When Y2Ir3Pd2B4 [Fmmm] is calculated with r2SCAN, the elastic constant (C11) is 398 GPa, the elastic constant (C12) is 118 GPa, the elastic constant (C13) is 129 GPa, the elastic constant (C22) is 265 GPa, the elastic constant (C23) is 187 GPa and the elastic constant (C33) is 288 GPa.

We ran HSE06 on FrSe2Ti [C2/c] and found that its sizes of the largest moments within atomic spheres (Ti) is 0.81 μB.